Computed values

1. Sc₄Ir₅Ga (No. 123): DFT-r2SCAN electron occupation of the 3d subshell per scandium atom 1.9, DOS-weighted average of E − EF over occupied Sc 3d states -3.16 eV, electron occupation of the 5d subshell per iridium atom 8.1, DOS-weighted average of E − EF over occupied Ir 5d states -3.27 eV, electron occupation of the 4s subshell per gallium atom 1.1, DOS-weighted average of E − EF over occupied Ga 4s states -8.25 eV
2. AgBiSeF2 (Cmcm): DFT-r2SCAN electron occupation of the 4d subshell per silver atom 9.8, occupied Ag 4d band centre relative to the VBM -2.86 eV, electron occupation of the 6s subshell per bismuth atom 1.9, occupied Bi 6s band centre relative to the VBM -9.11 eV, electron occupation of the 6p subshell per bismuth atom 1.3, occupied Bi 6p band centre relative to the VBM -3.77 eV
3. AcRuOsSi2 (I-4m2): DFT-r2SCAN electron occupation of the 5d subshell per osmium atom 7.2, DOS-weighted average of E − EF over occupied Os 5d states -2.64 eV, electron occupation of the 3p subshell per silicon atom 2.7, DOS-weighted average of E − EF over occupied Si 3p states -3.53 eV
4. URu₂Si₂ (No. 139): DFT-r2SCAN electron occupation of the 6d subshell per uranium atom 2.6, DOS-weighted average of E − EF over occupied U 6d states -3.18 eV, electron occupation of the 5f subshell per uranium atom 2.9, DOS-weighted average of E − EF over occupied U 5f states -0.86 eV, electron occupation of the 4d subshell per ruthenium atom 7.4, DOS-weighted average of E − EF over occupied Ru 4d states -2.76 eV
5. La2Pd7In12 (P-6): DFT-r2SCAN electron occupation of the 5s subshell per indium atom 1.1, DOS-weighted average of E − EF over occupied In 5s states -5.95 eV, electron occupation of the 5p subshell per indium atom 2.0, DOS-weighted average of E − EF over occupied In 5p states -3.33 eV
6. Er₄Ni₁₃C₄ (No. 65): DFT-r2SCAN electron occupation of the 5d subshell per erbium atom 2.2, DOS-weighted average of E − EF over occupied Er 5d states -2.95 eV, electron occupation of the 3d subshell per nickel atom 8.8, DOS-weighted average of E − EF over occupied Ni 3d states -2.19 eV, electron occupation of the 2p subshell per carbon atom 3.5, DOS-weighted average of E − EF over occupied C 2p states -5.68 eV
7. PtAuGa (No. 44): DFT-r2SCAN electron occupation of the 4p subshell per gallium atom 2.2, DOS-weighted average of E − EF over occupied Ga 4p states -4.17 eV
8. monoclinic lithium hexafluorozirconate (No. 14): DFT-r2SCAN electron occupation of the 4d subshell per zirconium atom 1.5, occupied Zr 4d band centre relative to the VBM -2.81 eV, electron occupation of the 2p subshell per fluorine atom 5.6, occupied F 2p band centre relative to the VBM -1.53 eV
9. Y3Fe2Ge4 (C2/m): DFT-r2SCAN electron occupation of the 4p subshell per germanium atom 3.1, DOS-weighted average of E − EF over occupied Ge 4p states -3.01 eV
10. CuZn₅ (No. 51): DFT-r2SCAN electron occupation of the 3d subshell per copper atom 9.8, DOS-weighted average of E − EF over occupied Cu 3d states -3.46 eV, electron occupation of the 3d subshell per zinc atom 10, DOS-weighted average of E − EF over occupied Zn 3d states -8.06 eV
11. CrHf₃Te₈ (No. 166): r2SCAN+rVV10 electron occupation of the 3d subshell per chromium atom 4.9, DOS-weighted average of E − EF over occupied Cr 3d states -1.94 eV, electron occupation of the 5d subshell per hafnium atom 2.8, electron occupation of the 5s subshell per tellurium atom 1.8, DOS-weighted average of E − EF over occupied Te 5s states -10.82 eV, electron occupation of the 5p subshell per tellurium atom 4.4
12. PtC10N2H10Cl4 (C2/m): r2SCAN+rVV10 electron occupation of the 2p subshell per carbon atom 2.6, occupied C 2p band centre relative to the VBM -6.06 eV, electron occupation of the 3p subshell per chlorine atom 5.5, occupied Cl 3p band centre relative to the VBM -2.63 eV
13. Cu₂InAlTe₄ (No. 82): r2SCAN+rVV10 electron occupation of the 3d subshell per copper atom 9.8, occupied Cu 3d band centre relative to the VBM -2.17 eV, electron occupation of the 5s subshell per indium atom 1.2, occupied In 5s band centre relative to the VBM -6.43 eV, electron occupation of the 5p subshell per indium atom 1.7, electron occupation of the 3p subshell per aluminum atom 1.8
14. GaZrSbO₆ (No. 102): DFT-r2SCAN electron occupation of the 5s subshell per antimony atom 0.7, occupied Sb 5s band centre relative to the VBM -8.23 eV, electron occupation of the 5p subshell per antimony atom 1.1, occupied Sb 5p band centre relative to the VBM -4.81 eV, electron occupation of the 2p subshell per oxygen atom 5.0, occupied O 2p band centre relative to the VBM -2.57 eV
15. Ba₂IrPdN (No. 123): r2SCAN+rVV10 electron occupation of the 5p subshell per barium atom 5.9, DOS-weighted average of E − EF over occupied Ba 5p states -13.24 eV, electron occupation of the 5d subshell per iridium atom 7.7, DOS-weighted average of E − EF over occupied Ir 5d states -2.62 eV, electron occupation of the 4d subshell per palladium atom 9.7, DOS-weighted average of E − EF over occupied Pd 4d states -1.75 eV
16. Fe₂Co₃Ge (No. 164): DFT-r2SCAN electron occupation of the 3d subshell per iron atom 6.6, DOS-weighted average of E − EF over occupied Fe 3d states -3.75 eV, electron occupation of the 3d subshell per cobalt atom 7.9, DOS-weighted average of E − EF over occupied Co 3d states -2.86 eV, electron occupation of the 4s subshell per germanium atom 1.5, DOS-weighted average of E − EF over occupied Ge 4s states -10.39 eV
17. La2AuGa7 (P-4m2): DFT-r2SCAN electron occupation of the 4s subshell per gallium atom 1.0, DOS-weighted average of E − EF over occupied Ga 4s states -7.06 eV, electron occupation of the 4p subshell per gallium atom 2.1, DOS-weighted average of E − EF over occupied Ga 4p states -3.73 eV
18. La₄SnBi₂ (No. 122): r2SCAN+rVV10 electron occupation of the 5d subshell per lanthanum atom 2.1, DOS-weighted average of E − EF over occupied La 5d states -1.93 eV, electron occupation of the 4f subshell per lanthanum atom 0.1, DOS-weighted average of E − EF over occupied La 4f states -1.50 eV, electron occupation of the 5s subshell per tin atom 1.3, DOS-weighted average of E − EF over occupied Sn 5s states -7.05 eV
19. CsCl-type TmIr: DFT-r2SCAN electron occupation of the 5d subshell per thulium atom 2.2, DOS-weighted average of E − EF over occupied Tm 5d states -3.11 eV, electron occupation of the 5d subshell per iridium atom 8.1, DOS-weighted average of E − EF over occupied Ir 5d states -2.79 eV
20. La₂YInN (No. 123): r2SCAN+rVV10 electron occupation of the 5d subshell per lanthanum atom 2.0, DOS-weighted average of E − EF over occupied La 5d states -1.92 eV, electron occupation of the 4f subshell per lanthanum atom 0.2, DOS-weighted average of E − EF over occupied La 4f states -2.08 eV, electron occupation of the 4d subshell per yttrium atom 1.7, DOS-weighted average of E − EF over occupied Y 4d states -1.87 eV
21. ScNiBN (No. 129): DFT-r2SCAN electron occupation of the 2p subshell per nitrogen atom 4.2, DOS-weighted average of E − EF over occupied N 2p states -5.28 eV
22. VGa₁₂Al₆ (No. 148): DFT-r2SCAN electron occupation of the 3p subshell per aluminum atom 1.9, DOS-weighted average of E − EF over occupied Al 3p states -4.49 eV
23. La₂NiO₃F₂ (No. 66): r2SCAN+U electron occupation of the 2p subshell per oxygen atom 4.9, occupied O 2p band centre relative to the VBM -1.97 eV, electron occupation of the 2p subshell per fluorine atom 5.6, occupied F 2p band centre relative to the VBM -4.78 eV
24. C₁₄H₈Cd₃N₁₀S₆ (No. 2): r2SCAN+rVV10 electron occupation of the 1s subshell per hydrogen atom 0.6, occupied H 1s band centre relative to the VBM -6.24 eV, electron occupation of the 3p subshell per sulfur atom 4.4, occupied S 3p band centre relative to the VBM -2.07 eV
25. YSc₂InO (No. 123): DFT-r2SCAN electron occupation of the 4d subshell per yttrium atom 2.1, DOS-weighted average of E − EF over occupied Y 4d states -2.53 eV, electron occupation of the 3d subshell per scandium atom 1.8, DOS-weighted average of E − EF over occupied Sc 3d states -1.98 eV, electron occupation of the 5s subshell per indium atom 1.2, DOS-weighted average of E − EF over occupied In 5s states -6.40 eV
26. CsAgSrBr₄ (No. 11): r2SCAN+rVV10 electron occupation of the 5p subshell per cesium atom 6.0, occupied Cs 5p band centre relative to the VBM -7.44 eV, electron occupation of the 4d subshell per silver atom 9.9, occupied Ag 4d band centre relative to the VBM -2.28 eV, electron occupation of the 4p subshell per bromine atom 5.7, occupied Br 4p band centre relative to the VBM -1.95 eV
27. LaZnGaAl2 (I-4m2): DFT-r2SCAN electron occupation of the 5d subshell per lanthanum atom 2.3, DOS-weighted average of E − EF over occupied La 5d states -2.49 eV, electron occupation of the 4f subshell per lanthanum atom 0.2, DOS-weighted average of E − EF over occupied La 4f states -1.51 eV, electron occupation of the 3d subshell per zinc atom 9.9, DOS-weighted average of E − EF over occupied Zn 3d states -7.83 eV
28. Ni₆Sb (No. 166): DFT-r2SCAN electron occupation of the 3d subshell per nickel atom 8.9, DOS-weighted average of E − EF over occupied Ni 3d states -1.76 eV, electron occupation of the 5s subshell per antimony atom 1.5, DOS-weighted average of E − EF over occupied Sb 5s states -11.19 eV, electron occupation of the 5p subshell per antimony atom 3.6, DOS-weighted average of E − EF over occupied Sb 5p states -5.37 eV
29. Ca₂Au₂Pb (No. 127): DFT-r2SCAN electron occupation of the 5d subshell per gold atom 9.8, DOS-weighted average of E − EF over occupied Au 5d states -4.69 eV, electron occupation of the 6s subshell per lead atom 1.8, DOS-weighted average of E − EF over occupied Pb 6s states -8.52 eV, electron occupation of the 6p subshell per lead atom 3.4, DOS-weighted average of E − EF over occupied Pb 6p states -2.05 eV
30. Tl₃SbO₇ (No. 63): DFT-r2SCAN electron occupation of the 5p subshell per antimony atom 1.1, DOS-weighted average of E − EF over occupied Sb 5p states -4.51 eV, electron occupation of the 2p subshell per oxygen atom 4.9, DOS-weighted average of E − EF over occupied O 2p states -2.36 eV
31. Li₂FeSnO₄ (No. 15): r2SCAN+U electron occupation of the 3d subshell per iron atom 6.2, occupied Fe 3d band centre relative to the VBM -3.18 eV, electron occupation of the 5s subshell per tin atom 0.7, occupied Sn 5s band centre relative to the VBM -7.93 eV, electron occupation of the 5p subshell per tin atom 0.9, occupied Sn 5p band centre relative to the VBM -5.63 eV
32. Zr₃PdS (No. 63): DFT-r2SCAN electron occupation of the 4d subshell per zirconium atom 3.1, DOS-weighted average of E − EF over occupied Zr 4d states -2.33 eV, electron occupation of the 4d subshell per palladium atom 9.1, DOS-weighted average of E − EF over occupied Pd 4d states -3.98 eV, electron occupation of the 3p subshell per sulfur atom 4.4, DOS-weighted average of E − EF over occupied S 3p states -6.13 eV